Compound, Space group, System, Theory, Result
CsDy₂Ag₃Te₅, No. 63, -, r²SCAN+rVV10, Cs 5p orbital occupancy per atom 6.0; Cs 5p-band center vs. VBM (occupied states) -8.79 eV; Ag 4d orbital occupancy per atom 9.9; Ag 4d-band center vs. VBM (occupied states) -4.38 eV; Dy 5d orbital occupancy per atom 1.9; Te 5s orbital occupancy per atom 1.8
Sc₃Au₂Ga₃, No. 63, -, r²SCAN, ΔHf -0.76 eV per atom
YMgRh4Ga2, P4/mmm, -, r²SCAN, principal component of the electric field gradient at the yttrium site 0.91 ×10²¹ V/m²; electric field gradient asymmetry η at the yttrium nucleus 0.00; principal component of the electric field gradient at the magnesium site 0.12 ×10²¹ V/m²; electric field gradient asymmetry η at the magnesium nucleus 0.00; magnitude of the Mg quadrupole coupling constant 0.572 MHz; highest-frequency Mg NQR line 0.172 MHz
BeZnTe₂, No. 156, -, PBEsol+SOC, reciprocal of the direction-averaged inverse hole effective mass 0.246 m₀
alpha-Al2O3, R-3c, F on O's site next to F on O's site, HSE, metastable trap level Et − Ev (+/2+) 6.92 eV; metastable trap depth Ec − Et (+/2+) 1.19 eV; metastable trap level Et − Ev (0/+) 6.28 eV; metastable trap depth Ec − Et (0/+) 1.82 eV; metastable trap level Et − Ev (−/0) 7.80 eV; metastable trap depth Ec − Et (−/0) 0.30 eV
La3Au4Si4, Immm, -, r²SCAN, small-sphere absorption in water over the 400–700 nm range 13 μm²/μm³; small-sphere absorption in water over the 700–1350 nm range 4.5 μm²/μm³
Zr₂CrIn, No. 123, -, r²SCAN, magnetic ordering (Curie) temperature 418 K; T_MFA 565 K; paramagnetic Curie temperature θp 565 K
MgCo2V2O8, C2/m, at 300 K, r²SCAN+U, κL along a in a single 100 nm grain 4.8 W/(m·K); grain-interior phonon thermal conductivity parallel to b at 100 nm grain size 4.6 W/(m·K); c-axis κph within one 100 nm crystallite 5.2 W/(m·K)